Ni3RhAl8 (space group Pm-3m) | r²SCAN | unit-cell volume (12 atoms): 183.8 Å³ | volume per atom: 15.31 Å³
CrCu5 (space group Cmmm) | HSE06 | unit-cell volume (Z = 2): 153.2 Å³
Ba6HgMn4O15 (space group R32) | r2SCAN+U | unit-cell volume (hexagonal axes): 1147 Å³ | number of formula units Z: 3
CsHf2Se6 (space group Immm) | r²SCAN | unit-cell volume: 476.3 Å³ | number of formula units Z: 2
B2AlN3 (space group R3) | r²SCAN | unit-cell volume (hexagonal axes, Z = 6): 265.9 Å³
La3Mg (space group Pm-3m) | PBEsol | unit-cell volume: 127.4 Å³ | number of formula units Z: 1 | volume per atom: 31.84 Å³
Na2MgSiS4 (space group Pc) | r2SCAN+rVV10 | unit-cell volume (16 atoms): 344.8 Å³
NaLi7O4 (space group R-3m) | MACE-MPA-0 (machine-learned potential) | unit-cell volume (hexagonal axes, 36 atoms): 494.9 Å³
InS (space group Pnnm) | PBEsol | unit-cell volume: 184.7 Å³ | number of formula units Z: 4 | volume per atom: 23.09 Å³
TaGa (space group Cmcm) | r²SCAN | unit-cell volume: 129.4 Å³ | number of formula units Z: 4 | volume per atom: 16.17 Å³
CsCaBrCl2 (space group P4/mbm) | PBEsol | unit-cell volume: 320.0 Å³ | number of atoms in the cell: 10 | volume per atom: 32.00 Å³
La5YMo2O12 (space group P1) | r²SCAN (remark: not the ground state) | unit-cell volume: 318.3 Å³ | number of formula units Z: 1
CO2 (space group R-3c) | PET-OMAD-S+D3(BJ) (machine-learned potential) | unit-cell volume (hexagonal axes, 72 atoms): 1067 Å³
Pb3HgSn2Te6 (space group Amm2) | r²SCAN | unit-cell volume: 791.6 Å³ | number of atoms in the cell: 24 | volume per atom: 32.98 Å³
PbTi2SnO6 (space group Amm2) | MACE-MPA-0 (machine-learned potential) (remark: doubtful: it relaxed to a cell whose proportions differ from the given one's by over 8%) | unit-cell volume (Z = 2): 290.0 Å³
ZrNi4Au4 (space group I4/mmm) | PET-OMat-S (machine-learned potential) | unit-cell volume (18 atoms): 271.3 Å³
AgBiO2 (space group R-3m) | PBE | unit-cell volume (hexagonal axes, Z = 3): 227.4 Å³
TaIrB2 (space group Pnma) | PBE | unit-cell volume: 177.8 Å³ | number of atoms in the cell: 16
ScGeSe2I (space group I-4m2) | PBEsol | unit-cell volume: 293.6 Å³ | number of formula units Z: 2
Ge2TaNb3Te8 (space group P1) | r2SCAN+rVV10 | unit-cell volume: 369.9 Å³ | number of formula units Z: 1
PrAu2Si2 (space group I4/mmm) | MACE-MPA-0 (machine-learned potential) | unit-cell volume: 196.6 Å³ | number of formula units Z: 2
AuCuSi (space group F-43m) | r2SCAN+D3(BJ) | unit-cell volume (Z = 4): 188.3 Å³ | volume per atom: 15.69 Å³
CaAl2S4 (space group Cccm) | PET-OMat-S (machine-learned potential) | unit-cell volume: 626.1 Å³ | number of formula units Z: 4 | volume per atom: 22.36 Å³
C15 ScCo2 | r²SCAN | unit-cell volume: 326.9 Å³ | number of formula units Z: 8
Rb3KAu2H6 (space group P-3m1) | r²SCAN | unit-cell volume (12 atoms): 269.9 Å³
ZnSnBr6 (space group R-3) | rMS-RPBEl | unit-cell volume (hexagonal axes, 24 atoms): 747.1 Å³ | volume per atom: 31.13 Å³
VWRuC (space group P-6m2) | SevenNet-l3i5 (machine-learned potential) | unit-cell volume (8 atoms): 98.80 Å³
Fe4PdPt3 (space group C222) | r²SCAN | unit-cell volume: 222.6 Å³ | number of atoms in the cell: 16
CsAuTe (space group Pmma) | r²SCAN | unit-cell volume: 246.0 Å³ | number of formula units Z: 2 | volume per atom: 41.00 Å³
Ta2Ru (space group P4/mmm) | r²SCAN | unit-cell volume (Z = 2): 98.76 Å³
HfCl2 (space group Pnma) | PBE | unit-cell volume (12 atoms): 309.6 Å³ | volume per atom: 25.80 Å³
Y3Cu2Al9 (space group Immm) | r²SCAN | unit-cell volume: 512.4 Å³ | number of atoms in the cell: 28 | volume per atom: 18.30 Å³